Calculated properties

Q: What does r2SCAN+U give for Ag4PuF10 (I4/m)?
A: The intraband plasma frequency is 0.52 eV, the √⟨v_F²⟩ is 0.54 ×10⁵ m/s, the resistivity–mean free path product (ρλ) is 107 ×10⁻¹⁶ Ω m², the lowest Drude plasma frequency is 0.40 eV, the highest plasma frequency ωp in any direction is 0.70 eV and the ρ0λ along the best axis is 67.2 ×10⁻¹⁶ Ω m².